Calculated properties

At the r²SCAN+rVV10 with HSE06 band edges level, Co_Zr in monoclinic ZrMo₂O₈ (zirconium molybdenum oxide) in C2/m (remark: further charges may be stable) shows an unpaired-electron count n_unp at a net charge of +2 of 1, an unpaired-electron count n_unp at a net charge of 0 of 1, an unpaired-electron count n_unp at a net charge of -1 of 4 and an unpaired-electron count n_unp at a net charge of -2 of 3.

According to HSE06, monoclinic Rb₃La₂YSe₆ (rubidium lanthanum yttrium selenide) in C2/m has a calculated direct band gap of 3.22 eV, a calculated fundamental gap including spin–orbit effects of 2.78 eV and a calculated spin-orbit-corrected direct band-gap energy of 3.19 eV.